| formula | symmetry | functional | remark | result |
|---|---|---|---|---|
| Rh4PtNi | Pm, #6 | GGA-PBEsol | another spin order may be lower | net moment 1.77 μB/formula unit |
| EuPd3Se4 | Pm-3n, #223 | r²SCAN | - | net moment per formula unit 6.57 μB |
| IrNi5Cu2 | Immm | LDA | doubtful: the smearing may have much effect on the result | magnetic moment per formula unit 0.01 μB |
| SrCaPd2P2 | P-6m2, #187 | r²SCAN | - | total magnetic moment 0.00 μB per formula unit |
| Zn8In7AlS16Cl8 | P2 | HSE | - | total magnetic moment 0.00 μB per formula unit |
| Rh3Ni | Fmmm, #69 | LDA | - | total spin moment 0.00 μB/formula unit |
| Ba2CoN2 | C2/m, #12 | HSE | other calculations of this phase find no net moment | total magnetic moment 2.01 μB per formula unit |
| Ca3SbBr3 | Pm-3m, #221 | r²SCAN+rVV10 | - | total spin moment per formula unit 0.00 μB |